Simulation summary

Task: estimate the r2SCAN result for Cs2MgHF3 (space group Immm).
Answer: quadrupole coupling size (Mg) 9.05 MHz, highest NQR line (Mg) 2.66 MHz, field gradient Vzz (H) 0.34 ×10²¹ V/m², field gradient's asymmetry (H) 0.04, quadrupole coupling size (H) 0.024 MHz and highest NQR line (H) 0.018 MHz

Task: estimate the r2SCAN result for LaCuGe₂ (lanthanum copper germanide) (space group No. 63).
Answer: quadrupole coupling size (Cu) 0.819 MHz and highest NQR line (Cu) 0.470 MHz

Q: What does r2SCAN give for Sr₂RuIrSi₂ (strontium ruthenium iridium silicide) (space group No. 115)?
A: The quadrupole coupling size (Ru) is 64.7 MHz, the highest NQR line (Ru) is 19.4 MHz, the field gradient Vzz (Si) is 1.55 ×10²¹ V/m² and the field gradient's asymmetry (Si) is 0.37.

Task: estimate the r2SCAN result for AuGeInS₃ (space group No. 63).
Answer: quadrupole coupling size (Ge) 50.0 MHz and highest NQR line (Ge) 8.21 MHz

Task: estimate the r2SCAN result for intermetallic BaNiZnGa₂ (space group No. 123).
Answer: quadrupole coupling size (Ni) 3.23 MHz, highest NQR line (Ni) 1.62 MHz, field gradient Vzz (Zn) -10.4 ×10²¹ V/m², field gradient's asymmetry (Zn) 0.00, quadrupole coupling size (Zn) 30.7 MHz and highest NQR line (Zn) 9.21 MHz

Q: What does r2SCAN give for intermetallic LaAu₂GaAl (space group No. 129)?
A: The quadrupole coupling size (Ga) is 2.05 MHz, the highest NQR line (Ga) is 1.03 MHz, the field gradient Vzz (Al) is -0.72 ×10²¹ V/m², the field gradient's asymmetry (Al) is 0.00, the quadrupole coupling size (Al) is 2.54 MHz and the highest NQR line (Al) is 0.763 MHz.

Task: estimate the r2SCAN+rVV10 result for C₁₀H₉ClN₄OS (space group No. 2).
Answer: quadrupole coupling size (S) 34.7 MHz, highest NQR line (S) 19.1 MHz, field gradient Vzz (Cl) 34.4 ×10²¹ V/m², field gradient's asymmetry (Cl) 0.10, quadrupole coupling size (Cl) 67.9 MHz and highest NQR line (Cl) 34.0 MHz

Task: estimate the r2SCAN result for intermetallic Y₄CuIn (space group No. 11).
Answer: quadrupole coupling size (In) 100 MHz and highest NQR line (In) 16.3 MHz

Task: estimate the r2SCAN+rVV10 result for C₁₆H₁₈ClNO (space group No. 2).
Answer: quadrupole coupling size (N) 3.93 MHz, highest NQR line (N) 3.06 MHz, field gradient Vzz (Cl) 34.7 ×10²¹ V/m², field gradient's asymmetry (Cl) 0.09, quadrupole coupling size (Cl) 68.6 MHz and highest NQR line (Cl) 34.4 MHz

Task: estimate the r2SCAN result for CuScSnS₃ (copper scandium tin sulfide) (space group No. 11).
Answer: quadrupole coupling size (Sc) 8.94 MHz, highest NQR line (Sc) 1.87 MHz, field gradient Vzz (Sn) 3.18 ×10²¹ V/m² and field gradient's asymmetry (Sn) 0.08

Q: What does r2SCAN give for SrBi₂O₆ (strontium bismuth oxide) (space group No. 193)?
A: The quadrupole coupling size (Bi) is 113 MHz, the highest NQR line (Bi) is 18.9 MHz, the field gradient Vzz (O) is -10.5 ×10²¹ V/m², the field gradient's asymmetry (O) is 0.71, the quadrupole coupling size (O) is 6.53 MHz and the highest NQR line (O) is 1.81 MHz.

Q: What does r2SCAN give for Ba₂Zn₆Ge₃ (barium zinc germanide) (space group No. 189)?
A: The quadrupole coupling size (Ge) is 24.1 MHz and the highest NQR line (Ge) is 3.95 MHz.

Task: estimate the r2SCAN result for intermetallic NiPd₄ZnGa₂ (space group No. 123).
Answer: quadrupole coupling size (Zn) 3.01 MHz and highest NQR line (Zn) 0.902 MHz

Task: estimate the r2SCAN result for Sr₂LaTa₃O₁₁ (strontium lanthanum tantalum oxide) (space group No. 71).
Answer: quadrupole coupling size (La) 47.1 MHz and highest NQR line (La) 9.56 MHz

Q: What does r2SCAN give for CsLaO2 (space group P63/mmc)?
A: The quadrupole coupling size (La) is 103 MHz, the highest NQR line (La) is 22.1 MHz, the field gradient Vzz (O) is 0.97 ×10²¹ V/m², the field gradient's asymmetry (O) is 0.00, the quadrupole coupling size (O) is 0.603 MHz and the highest NQR line (O) is 0.181 MHz.

Q: What does r2SCAN give for Mg2HfRh5B2 (space group P4/mbm)?
A: The quadrupole coupling size (Hf) is 763 MHz, the highest NQR line (Hf) is 164 MHz, the field gradient Vzz (B) is -0.25 ×10²¹ V/m², the field gradient's asymmetry (B) is 0.79, the quadrupole coupling size (B) is 0.249 MHz and the highest NQR line (B) is 0.137 MHz.

Task: estimate the r2SCAN+rVV10 result for CaAcInBr₆ (calcium actinium indium bromide) (space group No. 163).
Answer: quadrupole coupling size (In) 17.2 MHz, highest NQR line (In) 2.87 MHz, field gradient Vzz (Ac) 7.54 ×10²¹ V/m², field gradient's asymmetry (Ac) 0.00, field gradient Vzz (Br) -7.75 ×10²¹ V/m² and field gradient's asymmetry (Br) 0.45

Q: What does r2SCAN give for Ca₂RuIr₃Ge₄ (calcium ruthenium iridium germanide) (space group No. 115)?
A: The quadrupole coupling size (Ru) is 76.9 MHz.

Q: What does r2SCAN give for GeV4Se4S4 (space group F-43m)?
A: The quadrupole coupling size (V) is 2.67 MHz, the highest NQR line (V) is 0.564 MHz, the field gradient Vzz (Se) is 31.2 ×10²¹ V/m², the field gradient's asymmetry (Se) is 0.00, the field gradient Vzz (S) is -3.08 ×10²¹ V/m² and the field gradient's asymmetry (S) is 0.08.

Task: estimate the r2SCAN+rVV10 result for C13H10FNO (space group P-1).
Answer: quadrupole coupling size (N) 3.64 MHz, highest NQR line (N) 2.97 MHz, field gradient Vzz (F) 27.2 ×10²¹ V/m² and field gradient's asymmetry (F) 0.15

Q: What does r2SCAN give for ordered Mg₀.₅Zn₀.₅Zr (space group No. 99)?
A: The quadrupole coupling size (Zn) is 2.11 MHz and the highest NQR line (Zn) is 0.632 MHz.

Q: What does r2SCAN give for ScMnFeC₂ (scandium manganese iron carbide) (space group No. 119)?
A: The quadrupole coupling size (Mn) is 20.5 MHz, the highest NQR line (Mn) is 6.16 MHz, the field gradient Vzz (Fe) is 1.91 ×10²¹ V/m², the field gradient's asymmetry (Fe) is 0.00, the field gradient Vzz (C) is 2.02 ×10²¹ V/m² and the field gradient's asymmetry (C) is 0.19.

Task: estimate the r2SCAN+rVV10 result for Rb₂K₂HgAs₂ (rubidium potassium mercury arsenide) (space group No. 166).
Answer: quadrupole coupling size (K) 0.595 MHz, highest NQR line (K) 0.297 MHz, field gradient Vzz (As) 15.1 ×10²¹ V/m², field gradient's asymmetry (As) 0.00, quadrupole coupling size (As) 114 MHz and highest NQR line (As) 56.8 MHz

Task: estimate the r2SCAN result for CsRbBiF₆ (cesium rubidium bismuth fluoride) (space group No. 163).
Answer: quadrupole coupling size (Rb) 13.6 MHz, highest NQR line (Rb) 6.81 MHz, field gradient Vzz (Bi) 7.42 ×10²¹ V/m², field gradient's asymmetry (Bi) 0.00, quadrupole coupling size (Bi) 75.7 MHz and highest NQR line (Bi) 12.6 MHz